| Crystal | Symmetry | Theory | Energy by which the lowest direct gap exceeds the band gap with the DD-r2SCANH functional [eV] |
|---|---|---|---|
| ScCaB3O7 | Cmm2 | DD-r2SCANH | 0.03 |
| BeGeO3 | R-3c | DD-r2SCANH with spin-orbit coupling | 0.00 |
| chalcopyrite copper aluminum selenide | I-42d | DD-r2SCANH with spin-orbit coupling | 0.00 |